Computed values

HfTa2MoC3 in Cm | DFT-PBEsol | conventional cell volume: 170.0 Å³ | number of formula units Z: 2
O3SiZn in Ibam | DFT-r2SCAN | conventional cell volume: 557.1 Å³ | number of atoms in the cell: 40
F2NiSSe5 in P1 | rev-vdW-DF2 | volume of the conventional unit cell (9 atoms): 188.7 Å³
Pd4Sb (palladium antimonide) in P-1 | DFT-r2SCAN | unit cell volume (10 atoms): 161.3 Å³